Calculated properties

Ti2Ta4Al3C3 (C2/c) | r²SCAN | electric field gradient Vzz at Ti: 1.72 ×10²¹ V/m² | asymmetry parameter of the electric field gradient at Ti: 0.23 | modulus of the titanium nuclear quadrupole coupling e²Qq/h: 10.3 MHz | highest-frequency Ti NQR line: 2.19 MHz